formula, symmetry, method, result
Cd2SrSb2, P-3m1, r2SCAN-L, cell volume V 155.1 Å³; number of atoms in the cell 5
MnAu4, I4/m, PET-OMat-S (machine-learned potential), cell volume V 172.9 Å³; number of atoms in the cell 10
Zn3MgSe4, I-42m, r2SCANh, cell volume V 377.3 Å³; number of formula units Z 2; volume per atom 23.58 Å³
IrLiB, Fddd, r²SCAN, cell volume V (48 atoms) 582.7 Å³; volume per atom 12.14 Å³